First-principles data

Ag2B2Se3S [C2] by r2SCAN → heat capacity at 50 K and constant volume 58.4 J/(mol K), heat capacity at 100 K and constant volume 104.0 J/(mol K), heat capacity at 200 K and constant volume 148.8 J/(mol K), heat capacity at 298 K and constant volume 170.4 J/(mol K), heat capacity at 600 K and constant volume 190.4 J/(mol K), heat capacity at 1000 K and constant volume 196.0 J/(mol K)
AgZn2AlTe4 [I-42m] by r2SCAN+rVV10 → heat capacity at 50 K and constant volume 86.4 J/(mol K), heat capacity at 100 K and constant volume 144.0 J/(mol K), heat capacity at 200 K and constant volume 180.0 J/(mol K), heat capacity at 298 K and constant volume 190.4 J/(mol K), heat capacity at 600 K and constant volume 196.8 J/(mol K), heat capacity at 1000 K and constant volume 198.4 J/(mol K)
AgCuIn2Se4 [I-42m] by r2SCAN+rVV10 → heat capacity at 50 K and constant volume 84.8 J/(mol K), heat capacity at 100 K and constant volume 145.6 J/(mol K), heat capacity at 200 K and constant volume 182.4 J/(mol K), heat capacity at 298 K and constant volume 191.2 J/(mol K), heat capacity at 600 K and constant volume 197.6 J/(mol K), heat capacity at 1000 K and constant volume 199.2 J/(mol K)
SrRh2(P2O7)2 [P-1] by r2SCAN → heat capacity at 50 K and constant volume 48 J/(mol K), heat capacity at 100 K and constant volume 128 J/(mol K), heat capacity at 200 K and constant volume 254 J/(mol K), heat capacity at 298 K and constant volume 334 J/(mol K), heat capacity at 600 K and constant volume 449 J/(mol K), heat capacity at 1000 K and constant volume 494 J/(mol K)
Ca3Mn(SO4)2(OH)6·3H2O [P63/mmc] by r2SCAN+U → heat capacity at 50 K and constant volume 74 J/(mol K), heat capacity at 100 K and constant volume 200 J/(mol K), heat capacity at 200 K and constant volume 378 J/(mol K), heat capacity at 298 K and constant volume 490 J/(mol K), heat capacity at 600 K and constant volume 658 J/(mol K), heat capacity at 1000 K and constant volume 738 J/(mol K)
Lu2W3O12 [Pbcn] by r2SCAN → heat capacity at 50 K and constant volume 95 J/(mol K), heat capacity at 100 K and constant volume 180 J/(mol K), heat capacity at 200 K and constant volume 274 J/(mol K), heat capacity at 298 K and constant volume 320 J/(mol K), heat capacity at 600 K and constant volume 384 J/(mol K), heat capacity at 1000 K and constant volume 408 J/(mol K)
Ba4PdO6 [R-3c] by r2SCAN → heat capacity at 50 K and constant volume 64 J/(mol K), heat capacity at 100 K and constant volume 129 J/(mol K), heat capacity at 200 K and constant volume 207 J/(mol K), heat capacity at 298 K and constant volume 239 J/(mol K), heat capacity at 600 K and constant volume 264 J/(mol K), heat capacity at 1000 K and constant volume 271 J/(mol K)
Sb3AsS6 [P21/m] by r2SCAN+rVV10 → heat capacity at 50 K and constant volume 83 J/(mol K), heat capacity at 100 K and constant volume 157 J/(mol K), heat capacity at 200 K and constant volume 216 J/(mol K), heat capacity at 298 K and constant volume 233 J/(mol K), heat capacity at 600 K and constant volume 245 J/(mol K), heat capacity at 1000 K and constant volume 248 J/(mol K)